DFT results

DFT (r2SCAN) gives tetragonal SnY₈Ge₅ [#82] a ρλ along the worst axis of 462 ×10⁻¹⁶ Ω m².
DFT (r2SCAN) gives monoclinic PtPdGe₂ [#11] a ρλ along the worst axis of 22.0 ×10⁻¹⁶ Ω m².
DFT (r2SCAN) gives HfNi5P4 [Immm] a ρλ along the worst axis of 25.7 ×10⁻¹⁶ Ω m².
DFT (r2SCAN) predicts that TiPdAg [P4/nmm] has a ρλ along the worst axis of 24.1 ×10⁻¹⁶ Ω m².
DFT (r2SCAN) predicts that orthorhombic PtIrMoTa [#47] has a ρλ along the worst axis of 10.3 ×10⁻¹⁶ Ω m².
DFT (r2SCAN) predicts that orthorhombic Cu₅Pt₆Ge [#65] has a ρλ along the worst axis of 12.0 ×10⁻¹⁶ Ω m².
DFT (r2SCAN) predicts that LaYAuZn [P4mm] has a ρλ along the worst axis of 26.9 ×10⁻¹⁶ Ω m² and a charge-current spin polarization P_j of -13 %.
DFT (r2SCAN) predicts that tetragonal Ir₂LaSi₂N [#139] has a ρλ along the worst axis of 17.9 ×10⁻¹⁶ Ω m².